Formula	Symmetry	System	Theory	VBM depth below vacuum [eV]
VLiSi2O6 clinopyroxene	C2/c	(110) facet, 12.5 Å thick	hybrid DFT (HSE06)	6.22